Calculated properties

HSE06 run on monoclinic Tb(CH3ON)2(HCO2)3 (C2) (remark: 4f levels left out) finished: calculated band gap = 6.46 eV
r2SCAN+rVV10 run on monoclinic ZrEuI6 (C2/c) finished: calculated band gap = 0.30 eV
r²SCAN run on KBrF (I4/mmm) finished: calculated band gap = 2.25 eV
r²SCAN run on Cu2ZnF8 (P21/c) finished: calculated band gap = 0.96 eV
HSE06 run on triclinic AsO2 (P-1) finished: calculated band gap = 4.69 eV
DD-RSH-CAM with spin-orbit coupling run on orthorhombic Zn3TeS2 (Cmc21) finished: calculated band gap = 3.39 eV
r2SCAN+D3(BJ) run on trigonal Se (P3121), applied [0001]–[1-100] shear of +1.12% (remark: doubtful: two programs disagree under rev-vdW-DF2) finished: calculated band gap = 1.07 eV; vs experiment: unstrained Se (P3121): band gap = 1.8 eV (0 K)
HSE06 run on rhombohedral BiFrS2 (R-3m) finished: calculated band gap = 1.86 eV
r²SCAN run on orthorhombic PdMgF4(010) surface (Cmmm), 13.3 Å thick film finished: calculated band gap = 0.00 eV
PBEsol run on SnZn4Se5 (Imm2), -0.5% biaxial strain in the (001) plane finished: calculated band gap = 0.74 eV
HSE06 run on orthorhombic IrLaSe3 (Pnma) finished: calculated band gap = 1.02 eV
HISS run on triclinic C18H12N2S2 (P-1) finished: calculated band gap = 1.04 eV